[DFT-HSE06] rhombohedral ordered Zn0.2Hg0.8Te in R3m: ΔE_f = -0.3 eV atom⁻¹
[DFT-r2SCAN] orthorhombic Mn2YSi3 in Cmcm: Y 4d partial density of states at the Fermi level per eV per Y atom = 0.30, Mn 3d partial density of states at the Fermi level per eV per Mn atom = 0.57, Si 3p partial density of states at the Fermi level per eV per Si atom = 0.096
[r²SCAN with HSE06 band edges] trigonal Pt2TlSe3 in P-3m1, O_Se, in the growth limit that most favours this defect: formation energy (charge +2, Fermi level at VBM) = 1.43 eV, formation energy (charge +1, Fermi level at VBM) = 1.09 eV, formation energy (charge 0, Fermi level at VBM) = 0.83 eV, formation energy (charge -1, Fermi level at VBM) = 1.74 eV, formation energy (charge -2, Fermi level at VBM) = 2.68 eV
[DFT-r2SCAN] monoclinic AuNd2P2O in C2/m, (20-1) slab, top layer O, then Nd and, on the other side, top layer P, then Au: average surface energy = 1.07 J m-2, azimuthally averaged mean surface stress (tensile > 0) = 0.7 N/m
[optB86b-vdW] monoclinic As2TeSeS in P21/c: density ρ = 5.02 g/cc, decomposition energy (negative if stable) = 15 meV/atom
[DFT-r2SCAN] CoGa3 in P42/mnm: density of states at the Fermi energy = 0.20 per eV per atom
[WC] trigonal GaZnNi4Hf2 in P-3m1: electronic DOS in a window of about ±0.2 eV centered on the Fermi energy = 0.638 states/eV per atom
[r²SCAN+rVV10] amorphous SiZrAlON (21.5 at.% Si, 10 at.% Zr, 8.4 at.% Al, 29.5 at.% O and 30.7 at.% N) (remark: a learned potential made the glass): high-frequency dielectric constant = 4.04, static dielectric constant ε_0 = 11.6